Within r²SCAN+rVV10, P42/mnm TaO2(100) on P21/m Ta2Se3(10-1) is found to have an interfacial work of separation of 0.416 J/m2, a shortest nearest-neighbour distance across the interface of 2.26 Å and a ΔΦ (film relative to the substrate) of 0.431 eV.